r2SCAN run on NiRh2Ru (Pmmm) finished: magnetic moment = 0.00 μB/atom
r2SCAN+rVV10 run on K6CaHg4Se4 (P-43m) finished: magnetic moment = 0.00 μB/atom
r2SCAN+rVV10 run on monoclinic vanadium ditelluride (C2/m) (remark: the magnetic order is undecided) finished: magnetic moment = 0.50 μB/atom
r2SCAN+rVV10 run on Zr6CuSn2 (I4/mcm) finished: magnetic moment = 0.00 μB/atom